- rubidium silver telluride RbAgTe (P6_3/mmc): r2SCAN+rVV10 DOS effective mass md* of the conduction band 0.14 m_0, CB effective density of states at 300 K 1.3e+18 per cm³, CB1–CB2 separation 0.50 eV, hole effective mass 0.37 m_0, DOS effective mass m*_DOS (holes) 0.92 m_0, 300 K effective density of valence-band states NV 2.2e+19 per cm³
- Ba3Bi2O6 (I4/mmm): r2SCAN meta-GGA DOS effective mass md* of the conduction band 2.6 m_0, CB effective density of states at 300 K 1e+20 per cm³, CB1–CB2 separation 1.05 eV, hole effective mass 0.25 m_0, DOS effective mass m*_DOS (holes) 0.77 m_0, 300 K effective density of valence-band states NV 1.7e+19 per cm³
- potassium sodium rhodium hydride K2NaRhH6 (P-3m1): r2SCAN meta-GGA DOS effective mass md* of the conduction band 1.8 m_0, CB effective density of states at 300 K 5.8e+19 per cm³, CB1–CB2 separation 0.75 eV, E(VB) − E(VB−1) 0.00 eV
- Cs2KCo(CN)6 (P2_1/c): r2SCAN meta-GGA DOS effective mass md* of the conduction band 22 m_0, CB effective density of states at 300 K 2.5e+21 per cm³, CB1–CB2 separation 0.00 eV, hole effective mass 46 m_0, DOS effective mass m*_DOS (holes) 26 m_0, 300 K effective density of valence-band states NV 3.3e+21 per cm³